* MnFePt₁₄ [#38]: DFT-r2SCAN density of states at the Fermi level 1.22 per eV per atom
* Co₃RuIr₄ [#123]: DFT-r2SCAN density of states at the Fermi level 1.00 per eV per atom
* LaNpSn₆ [#123]: DFT-r2SCAN density of states at the Fermi level 0.61 per eV per atom
* YAu₂Ga [#166]: DFT-r2SCAN density of states at the Fermi level 0.38 per eV per atom